DFT results

LaPdAs [P6̄m2] by sX-LDA => volume of the conventional unit cell (3 atoms) 64.48 Å³
gold diantimonide [Pnnm] by HSE06 => volume of the conventional unit cell 157.6 Å³, number of formula units Z 2
La₂SbS₅ [Aea2] by r2SCAN => volume of the conventional unit cell 1739 Å³, number of atoms in the cell 64, volume per atom 27.17 Å³
AgAl2 [I4/mcm] by r2SCAN => volume of the conventional unit cell (Z = 4) 208.2 Å³
K₂NaUF₆ [Fm3̄m] by PBEsol => volume of the conventional unit cell 733.4 Å³, number of atoms in the cell 40
IrCu₂Ag [P6̄m2] by r2SCAN => volume of the conventional unit cell (4 atoms) 55.12 Å³
zirconium monotelluride [P6̄m2] by r2SCAN => volume of the conventional unit cell 48.52 Å³, number of atoms in the cell 2
Hf₄GaP [P4/mcc] by r2SCAN => volume of the conventional unit cell (Z = 2) 222.5 Å³
BaZr₄Se₈ [R3̄m] by r2SCAN+rVV10 => volume of the conventional unit cell (hexagonal axes, Z = 3) 1156 Å³, volume per atom 29.65 Å³
Na₃TaNb₂O₉ [Amm2] by LDA => volume of the conventional unit cell 361.7 Å³, number of atoms in the cell 30, volume per atom 12.06 Å³
ordered In₀.₅Ga₀.₅P [Cmmm] by r2SCAN+D4 => volume of the conventional unit cell 1142 Å³, number of atoms in the cell 48, volume per atom 23.80 Å³
Pb₅S₃Se₂ [R3̄m] by BEEF-vdW => volume of the conventional unit cell (hexagonal axes) 869.5 Å³, number of formula units Z 3
V4O7 [P-1] by r2SCAN+U => volume of the conventional unit cell 223.3 Å³, number of formula units Z 2, volume per atom 10.15 Å³
bismuth phosphate [I4₁/a] by PBEsol => volume of the conventional unit cell (24 atoms) 280.4 Å³
Zr₃NbN₄ [I4/mmm] by r2SCAN => volume of the conventional unit cell 375.5 Å³, number of formula units Z 4, volume per atom 11.73 Å³
HgSnS [P3m1] by r2SCAN => volume of the conventional unit cell (3 atoms) 81.56 Å³, volume per atom 27.19 Å³
Co₂Ru₂GeSi₃ [Pm] by PBEsol => volume of the conventional unit cell 101.3 Å³, number of formula units Z 1
Fr₂SnTeSe₂ [C2/m] by r2SCAN+rVV10 => volume of the conventional unit cell (Z = 4) 1031 Å³
ZrWAl [Imma] by r2SCAN => volume of the conventional unit cell (12 atoms) 215.5 Å³
ScInCl4Br2 [C2] by r2SCAN+D3(BJ) => volume of the conventional unit cell (16 atoms) 445.5 Å³
La₂PdPtBi₂ [I4̄2d] by r2SCANh => volume of the conventional unit cell (24 atoms) 661.2 Å³
GeSiC₂ [R3m] by PBE => volume of the conventional unit cell (hexagonal axes) 143.0 Å³, number of formula units Z 3
La₂Ni₃Zn [R3̄m] by r2SCAN => volume of the conventional unit cell (hexagonal axes, Z = 3) 312.3 Å³
Si₆C₄SnGe [P1] by r2SCAN => volume of the conventional unit cell 164.3 Å³, number of formula units Z 1, volume per atom 13.69 Å³
SrRh₂Zn₂ [I4/mmm] by MACE-MPA-0 (machine-learned potential) => volume of the conventional unit cell 198.5 Å³, number of atoms in the cell 10
WNb [P2₁/m] by PET-OMat-S (machine-learned potential) => volume of the conventional unit cell (4 atoms) 68.37 Å³, volume per atom 17.09 Å³
RuNbN2 [R-3m] by LDA => volume of the conventional unit cell (hexagonal axes, 12 atoms) 116.7 Å³
HfTi4Se10 [P-3m1] by optB88-vdW => volume of the conventional unit cell 345.8 Å³, number of atoms in the cell 15
K₂CuGa₃Se₆ [C2/c] by BLYP => volume of the conventional unit cell 2797 Å³, number of formula units Z 8
Cs₂BaCl₄ [I4/mmm] by r2SCAN => volume of the conventional unit cell (14 atoms) 622.4 Å³, volume per atom 44.46 Å³
Rh₂PdZn₃ [P4/mmm] by r2SCAN => volume of the conventional unit cell 80.88 Å³, number of formula units Z 1
AlB2-type vanadium diboride [P6/mmm] by MACE-MPA-0 (machine-learned potential) => volume of the conventional unit cell (Z = 1) 23.48 Å³